When Ba2ScWO6 (R-3m) is calculated with r2SCAN+U, the bulk modulus is 163 GPa.
We ran r²SCAN on Pt2CuIn (I4/mmm) and found that its bulk modulus is 191 GPa.
We ran PBEsol+U on Sr3ZnO4 (Pm-3m) and found that its bulk modulus is 102 GPa.
We ran r²SCAN on Er11Co4Al9 (Cmmm) and found that its bulk modulus is 76 GPa.
When Sr2AuO2Br (R-3m) is calculated with PBEsol, the bulk modulus is 52 GPa.
We ran PBEsol on CsRbSe (P4/nmm) and found that its bulk modulus is 14 GPa.
When Pr2Mn3Cu9As7 (P-6) is calculated with r²SCAN, the bulk modulus is 103 GPa.
We ran HSEsol on karelianite (V2O3) and found that its bulk modulus is 240 GPa. Measurements on it find a bulk modulus of 173.5 GPa.
We ran PBEsol on Cr4AgZnSe8 (F-43m) and found that its bulk modulus is 80 GPa.
We ran r²SCAN on La3Nb8O24 (C2/m) and found that its bulk modulus is 193 GPa.
We ran r2SCAN+rVV10 on Rb2MgCdAs2 (P-4m2) and found that its bulk modulus is 29 GPa.
We ran r²SCAN on BaSnF6 (R-3m) and found that its bulk modulus is 57 GPa.